DFT results

| Crystal | Space group | Functional | Bare conduction-electron plasma energy Ep [eV] | Lowest bare plasma energy over all polarisations [eV] | Energy of the lowest plasmon mode [eV] | Percentage of solar radiation absorbed by an opaque slab [%] | Visible light transmittance of a 10 nm film [%] | Hyperbolic window width [eV] |
|---|---|---|---|---|---|---|---|---|
| tetragonal ZnScGe2 | I4/mmm | r²SCAN | 5.18 | 4.44 | 16.08 | 37 | 17 | 0.00 |